First-principles data

LaNiIn4 in Pmma / DFT (r2SCAN) / ωp: 3.11 eV / Fermi-surface rms average of vF: 3.76 ×10⁵ m/s / ρ0λ product: 21.1 ×10⁻¹⁶ Ω m² / lowest Drude plasma frequency: 2.40 eV / ωp,max: 3.57 eV / resistivity × MFP along the best axis: 16.3 ×10⁻¹⁶ Ω m²
N2Ra2Sr in P-3m1, trigonal / r2SCAN+rVV10 / ωp: 0.45 eV / Fermi-surface rms average of vF: 2.29 ×10⁵ m/s / ρ0λ product: 832 ×10⁻¹⁶ Ω m² / lowest Drude plasma frequency: 0.27 eV / ωp,max: 0.52 eV / resistivity × MFP along the best axis: 665 ×10⁻¹⁶ Ω m²
AsCHfTi in P6_3mc, hexagonal / DFT (r2SCAN) / ωp: 4.25 eV / Fermi-surface rms average of vF: 3.91 ×10⁵ m/s / ρ0λ product: 11.5 ×10⁻¹⁶ Ω m² / lowest Drude plasma frequency: 3.20 eV / ωp,max: 4.69 eV / resistivity × MFP along the best axis: 9.52 ×10⁻¹⁶ Ω m²
AlIr4Sc3 in Pmmm, orthorhombic / DFT (r2SCAN) / ωp: 1.84 eV / Fermi-surface rms average of vF: 4.71 ×10⁵ m/s / ρ0λ product: 78.4 ×10⁻¹⁶ Ω m² / lowest Drude plasma frequency: 1.49 eV / ωp,max: 2.32 eV / resistivity × MFP along the best axis: 50.3 ×10⁻¹⁶ Ω m²
La3Mg3PtIn2 in P-62m / DFT (r2SCAN) / ωp: 2.48 eV / Fermi-surface rms average of vF: 2.52 ×10⁵ m/s / ρ0λ product: 23.8 ×10⁻¹⁶ Ω m² / lowest Drude plasma frequency: 2.47 eV / ωp,max: 2.49 eV / resistivity × MFP along the best axis: 23.2 ×10⁻¹⁶ Ω m²
Ag7F12Mn in P-1, triclinic / r2SCAN+U / ωp: 0.26 eV / Fermi-surface rms average of vF: 0.70 ×10⁵ m/s / ρ0λ product: 564 ×10⁻¹⁶ Ω m² / lowest Drude plasma frequency: 0.12 eV / ωp,max: 0.36 eV / resistivity × MFP along the best axis: 302 ×10⁻¹⁶ Ω m²
Co4MnSe8 in F-43m, cubic / DFT (r2SCAN) / ωp: 1.23 eV / Fermi-surface rms average of vF: 2.54 ×10⁵ m/s / ρ0λ product: 99.7 ×10⁻¹⁶ Ω m² / transport spin polarization Pt: 100 %
NbRhSi in Pnma, orthorhombic / DFT (r2SCAN) / ωp: 1.75 eV / Fermi-surface rms average of vF: 3.02 ×10⁵ m/s / ρ0λ product: 50.7 ×10⁻¹⁶ Ω m² / lowest Drude plasma frequency: 1.64 eV / ωp,max: 1.95 eV / resistivity × MFP along the best axis: 41.4 ×10⁻¹⁶ Ω m²
GaGe3La2 in Fmmm, orthorhombic / DFT (r2SCAN) / ωp: 3.77 eV / Fermi-surface rms average of vF: 5.50 ×10⁵ m/s / ρ0λ product: 20.3 ×10⁻¹⁶ Ω m² / lowest Drude plasma frequency: 3.32 eV / ωp,max: 4.46 eV / resistivity × MFP along the best axis: 16.0 ×10⁻¹⁶ Ω m²
Tl2Sn3Se6 in C2/m / r2SCAN+rVV10 / ωp: 2.35 eV / Fermi-surface rms average of vF: 3.36 ×10⁵ m/s / ρ0λ product: 32.0 ×10⁻¹⁶ Ω m² / lowest Drude plasma frequency: 2.02 eV / ωp,max: 2.81 eV / resistivity × MFP along the best axis: 22.8 ×10⁻¹⁶ Ω m²
BrOU in R-3m, rhombohedral / r2SCAN+rVV10 / ωp: 0.36 eV / Fermi-surface rms average of vF: 2.14 ×10⁵ m/s / lowest Drude plasma frequency: 0.01 eV / ωp,max: 0.43 eV / resistivity × MFP along the best axis: 671 ×10⁻¹⁶ Ω m²
Ba2InO6Pt in R-3m, rhombohedral / DFT (r2SCAN) / ωp: 0.82 eV / Fermi-surface rms average of vF: 0.88 ×10⁵ m/s / ρ0λ product: 69.7 ×10⁻¹⁶ Ω m² / lowest Drude plasma frequency: 0.69 eV / ωp,max: 0.87 eV / resistivity × MFP along the best axis: 61.5 ×10⁻¹⁶ Ω m²